Computed values

Q: What does DFT-PBEsol give for Cu2CdSiSSe3 (No. 8)?
A: The unit cell volume is 337.9 Å³ and the number of atoms in the cell is 16.

Q: What does r²SCAN+D4 give for AgI (No. 187)?
A: The unit cell volume (Z = 3) is 222.2 Å³ and the volume per atom is 37.04 Å³.

Task: estimate the r²SCAN+rVV10 result for RbBi (No. 14).
Answer: volume of the conventional unit cell 707.5 Å³ and number of atoms in the cell 16

Q: What does DFT-PBEsol give for K2NaTiOF5 (No. 107)?
A: The unit cell volume is 288.7 Å³ and the number of atoms in the cell is 20.